First-principles data

## YLiSe2 (space group P-3m1, trigonal)
DFT-r2SCAN results
directional harmonic mean hole mass ⟨1/m_h*⟩⁻¹: 0.456 m_0

## HfSnO4 (space group P-4m2, tetragonal), at 3 GPa
DFT-r2SCAN results
directional harmonic mean hole mass ⟨1/m_h*⟩⁻¹: 1.645 m_0

## LuBr2Cl (space group P1)
optB88-vdW results
directional harmonic mean hole mass ⟨1/m_h*⟩⁻¹: 1.136 m_0
modulus of rigidity (Hill average): 6.93 GPa
E_VRH: 17.73 GPa
isotropic Poisson ratio (VRH): 0.279

## Ba2MgS3 (space group Immm, orthorhombic)
v2-sregTM results
directional harmonic mean hole mass ⟨1/m_h*⟩⁻¹: 0.698 m_0